Computed values

compound	space group	theory	remark	result
Y6Se3S2	R-3m, #166	r2SCAN+rVV10	-	stiffness coefficient c11 138 GPa; stiffness coefficient c12 36.4 GPa; stiffness coefficient c13 65.9 GPa; stiffness coefficient c33 121 GPa; stiffness coefficient c44 52.3 GPa; stiffness coefficient c14 -26.1 GPa
PdAg5Au2	Cm, #8	r²SCAN	-	stiffness coefficient c46 0.3 GPa
Ba3Zn2Bi2Sb2	C2/m, #12	r2SCAN+rVV10	-	stiffness coefficient c46 5.9 GPa
CuGaTeSe	I2_12_12_1, #24	r2SCAN+rVV10	-	stiffness coefficient c11 89.6 GPa; stiffness coefficient c12 51.9 GPa; stiffness coefficient c13 51.3 GPa; stiffness coefficient c22 88.5 GPa; stiffness coefficient c23 52.1 GPa; stiffness coefficient c33 88.4 GPa
MgInSn2	P4/mmm, #123	r²SCAN	elastically unstable	stiffness coefficient c11 50.7 GPa; stiffness coefficient c12 52.3 GPa; stiffness coefficient c13 46.2 GPa; stiffness coefficient c33 51.7 GPa; stiffness coefficient c44 11.3 GPa; stiffness coefficient c66 8.1 GPa
Cs2AuH	Cmcm, #63	r2SCAN+rVV10	-	stiffness coefficient c44 3.9 GPa; stiffness coefficient c55 11.8 GPa; stiffness coefficient c66 4.4 GPa
LaPdAl6	P4/mmm	r²SCAN	-	stiffness coefficient c11 169 GPa; stiffness coefficient c12 31.9 GPa; stiffness coefficient c13 64.3 GPa; stiffness coefficient c33 156 GPa; stiffness coefficient c44 57.1 GPa; stiffness coefficient c66 43.2 GPa
Fe2CrTi3(PO4)6	P1, #1	r2SCAN+U	-	stiffness coefficient c24 -9.7 GPa; stiffness coefficient c25 -7.0 GPa; stiffness coefficient c26 -22.1 GPa; stiffness coefficient c34 -10.0 GPa; stiffness coefficient c35 -16.3 GPa; stiffness coefficient c36 -4.7 GPa
Ba7Ca5	Cmmm	r²SCAN	-	stiffness coefficient c44 12.1 GPa; stiffness coefficient c55 11.8 GPa; stiffness coefficient c66 8.9 GPa
Sr2PtSn2	C2/m	r²SCAN	-	stiffness coefficient c44 33.2 GPa; stiffness coefficient c55 27.9 GPa; stiffness coefficient c66 23.3 GPa; stiffness coefficient c15 -6.6 GPa; stiffness coefficient c25 8.8 GPa; stiffness coefficient c35 -3.5 GPa
ordered Ba0.25Sr0.75Cu	P3m1, #156	r2SCAN+rVV10	-	stiffness coefficient c11 52.6 GPa; stiffness coefficient c12 21.4 GPa; stiffness coefficient c13 11.1 GPa; stiffness coefficient c33 34.0 GPa; stiffness coefficient c44 5.4 GPa
Nb3VMo	C2/m, #12	r²SCAN	-	stiffness coefficient c44 58.2 GPa; stiffness coefficient c55 76.3 GPa; stiffness coefficient c66 63.6 GPa; stiffness coefficient c15 13.2 GPa; stiffness coefficient c25 -22.5 GPa; stiffness coefficient c35 6.3 GPa
LiBO2	I-42d	r²SCAN	-	stiffness coefficient c11 344 GPa; stiffness coefficient c12 42.2 GPa; stiffness coefficient c13 135 GPa; stiffness coefficient c33 241 GPa; stiffness coefficient c44 174 GPa; stiffness coefficient c66 108 GPa
Ni3Au2Zn4	C2/m, #12	r²SCAN	-	stiffness coefficient c46 -0.5 GPa
Nb14VW	P4/mmm, #123	r²SCAN	-	stiffness coefficient c11 267 GPa; stiffness coefficient c12 134 GPa; stiffness coefficient c13 133 GPa; stiffness coefficient c33 262 GPa; stiffness coefficient c44 26.7 GPa; stiffness coefficient c66 22.1 GPa
tetragonal CsAgCl2	-	r2SCAN+rVV10	-	stiffness coefficient c11 27.9 GPa; stiffness coefficient c12 26.1 GPa; stiffness coefficient c13 11.9 GPa; stiffness coefficient c33 47.5 GPa; stiffness coefficient c44 4.3 GPa; stiffness coefficient c66 15.7 GPa
AgCuAs2O6	C2/c, #15	r²SCAN	elastically unstable	stiffness coefficient c11 64.4 GPa; stiffness coefficient c12 42.4 GPa; stiffness coefficient c13 58.1 GPa; stiffness coefficient c22 58.6 GPa; stiffness coefficient c23 55.4 GPa; stiffness coefficient c33 118 GPa
cubic Rb2KFeF6	-	r2SCAN+U	-	stiffness coefficient c11 92.1 GPa; stiffness coefficient c12 16.8 GPa; stiffness coefficient c44 10.1 GPa
C14H30N2O14	P-1, #2	r2SCAN+rVV10	-	stiffness coefficient c45 0.5 GPa; stiffness coefficient c46 0.7 GPa; stiffness coefficient c56 2.4 GPa
Ba2CrO4	Pnma, #62	r2SCAN+U	elastically unstable	stiffness coefficient c11 165 GPa; stiffness coefficient c12 46.2 GPa; stiffness coefficient c13 44.5 GPa; stiffness coefficient c22 103 GPa; stiffness coefficient c23 39.6 GPa; stiffness coefficient c33 98.5 GPa
BaMg2(AsO4)2	R-3, #148	r²SCAN	-	stiffness coefficient c15 -5.9 GPa
CaNb4O11	P6_322, #182	r²SCAN	elastically unstable	stiffness coefficient c11 199 GPa; stiffness coefficient c12 204 GPa; stiffness coefficient c13 110 GPa; stiffness coefficient c33 360 GPa; stiffness coefficient c44 81.5 GPa
La2Ag3Al	Cm, #8	r²SCAN	-	stiffness coefficient c11 78.7 GPa; stiffness coefficient c12 52.7 GPa; stiffness coefficient c13 49.9 GPa; stiffness coefficient c22 115 GPa; stiffness coefficient c23 50.8 GPa; stiffness coefficient c33 78.9 GPa
Ba2OI2	Ibam, #72	r2SCAN+rVV10	-	stiffness coefficient c11 33.3 GPa; stiffness coefficient c12 23.1 GPa; stiffness coefficient c13 17.6 GPa; stiffness coefficient c22 49.1 GPa; stiffness coefficient c23 13.6 GPa; stiffness coefficient c33 66.0 GPa
Y2GaSe	Cmcm, #63	r²SCAN	-	stiffness coefficient c44 38.0 GPa; stiffness coefficient c55 83.2 GPa; stiffness coefficient c66 41.2 GPa
Sc4SiSeS2	P2/m, #10	r²SCAN	-	stiffness coefficient c46 19.1 GPa
Nb4PdIn	Cmmm, #65	r²SCAN	-	stiffness coefficient c44 56.6 GPa; stiffness coefficient c55 45.6 GPa; stiffness coefficient c66 79.3 GPa
NdPtGa	Pnma, #62	r²SCAN	-	stiffness coefficient c44 48.6 GPa; stiffness coefficient c55 17.6 GPa; stiffness coefficient c66 25.8 GPa
BaCr(PO4)2	P-3	r2SCAN+U	-	stiffness coefficient c15 3.9 GPa
Y4N2Se2S	C2/m	r²SCAN	-	stiffness coefficient c11 136 GPa; stiffness coefficient c12 58.1 GPa; stiffness coefficient c13 43.3 GPa; stiffness coefficient c22 163 GPa; stiffness coefficient c23 42.0 GPa; stiffness coefficient c33 130 GPa
SrMg11Zn	C2/m	r²SCAN	-	stiffness coefficient c11 70.4 GPa; stiffness coefficient c12 19.9 GPa; stiffness coefficient c13 19.6 GPa; stiffness coefficient c22 71.2 GPa; stiffness coefficient c23 24.8 GPa; stiffness coefficient c33 67.4 GPa
ordered Mg0.5Cd0.5Te	Pmn2_1, #31	r2SCAN+rVV10	-	stiffness coefficient c44 10.7 GPa; stiffness coefficient c55 11.0 GPa; stiffness coefficient c66 12.4 GPa